Calculated properties

Formula, Symmetry, Functional, Result
CsPu3F10, C2/m, r²SCAN+U, E above hull 32 meV/atom; crystal density 7.68 g/cc
rhombohedral Tl6ReCl12, #148, r²SCAN+rVV10, (ρλ)_max (worst transport axis) 154 ×10⁻¹⁶ Ω m²; current spin polarization 100 %
cubic Mn2Co6C, #225, r²SCAN, enthalpy of formation 0.1 eV atom⁻¹
ZrPtS2Se2, P3m1, r²SCAN+D3(BJ), "crystal density 6.391 g/cc; ⟨d_NN⟩ 2.520 Å; a-axis lattice constant 3.670 Å; lattice parameter c 11.32 Å; ⟨d_NN⟩ (Zr site, 6-fold coordination) 2.615 Å"